Within r2SCAN, the (0001) surface of NiAs-type CrSb [P63/mmc] (ending in half a plane of Sb over Cr) is found to have a moment within spheres of topmost atoms (Cr) of 3.52 μB.

an IrCoHfSc(100) slab [F-43m, No. 216] (terminated by a half-occupied layer of CoIr, with ScHf beneath) was studied in r2SCAN, where its moment within spheres of topmost atoms (Co) equals 1.33 μB.